r²SCAN+rVV10 run on cubic Mg3InSe4 (magnesium indium selenide) in P-43m finished: Vzz at the Mg nucleus = -0.56 ×10²¹ V/m², magnesium electric field gradient (EFG) asymmetry parameter = 0.00, magnitude of the Mg quadrupole coupling constant = 2.71 MHz, position of the highest-frequency peak in the magnesium NQR spectrum = 0.814 MHz, Vzz at the In nucleus = 0.00 ×10²¹ V/m², Vzz at the Se nucleus = 7.60 ×10²¹ V/m²
r2SCAN meta-GGA run on tetragonal Ti2RhZn intermetallic in P4/mmm finished: titanium 3d density of states at the Fermi energy per eV per titanium atom = 1.04, rhodium 4d density of states at the Fermi energy per eV per rhodium atom = 0.74, zinc 3d density of states at the Fermi energy per eV per zinc atom = 0.016
DFT (PBEsol) run on orthorhombic LiCd2InSe2S2 in Fmm2 (remark: doubtful) finished: average ε∞ = 6.228, long-wavelength refractive index n∞ averaged over polarisation directions = 2.496
r²SCAN+rVV10 run on non-crystalline 49.6B2O3·37.4SiO2·13Y2O3 (remark: a learned potential made the glass) finished: longitudinal speed of sound = 5.31 km/s, transverse sound velocity = 3.00 km/s